Calculated properties

Q: What does r2SCAN+rVV10 give for monoclinic Cu(BF4)F2 (P2_1/c)?
A: The net magnetisation is 0.00 μB per formula unit.

Task: estimate the r²SCAN result for cubic NdMg (Pm-3m) (remark: 4f moments left out).
Answer: net moment 0.00 μB/formula unit

Task: estimate the r2SCAN+U result for trigonal Cr3O8 (P-3) (remark: the magnetic order is undecided).
Answer: total magnetic moment per formula unit 2.00 μB

Task: estimate the r2SCAN+U result for MgNi4O8 (R-3m).
Answer: magnetic moment 0.00 μB/formula unit

Task: estimate the r²SCAN result for rhombohedral CuMnSeS (R3m).
Answer: net moment 0.00 μB/formula unit

Q: What does r2SCAN+rVV10 give for tetragonal AgHg2InS4 (I-42m)?
A: The magnetic moment is 0.00 μB/formula unit.

Q: What does r2SCAN+rVV10 give for monoclinic PtAu2O5 (P2_1/c)?
A: The net magnetic moment is 0.00 μB per formula unit.

Q: What does r2SCAN+U give for orthorhombic barium nickel tetrafluoride (Cmc2_1)?
A: The net magnetic moment is 0.00 μB/formula unit.

Q: What does r2SCAN+U+rVV10 give for Tl2MoI4Cl2 (P-1)?
A: The magnetic moment is 0.00 μB per formula unit.

Task: estimate the r2SCAN+rVV10 result for trigonal MgBe8C3N2 (P-3m1).
Answer: total magnetic moment 0.00 μB per formula unit

Q: What does r2SCAN+rVV10 give for cubic Rb3HTe (Pm-3m)?
A: The net moment is 0.00 μB/formula unit.

Task: estimate the r²SCAN result for orthorhombic BeSiSb2 (Pna2_1).
Answer: magnetic moment 0.00 μB per formula unit